{"compound": "Ru2Si (010) (Pnma)/Sb2Te (0001) (P-3m1) stack", "method": "r2SCAN+rVV10", "W_sep [J m⁻²]": 1.74, "minimum atom–atom distance between film and substrate [Å]": 2.55, "Φ(film) − Φ(substrate) [eV]": 0.531}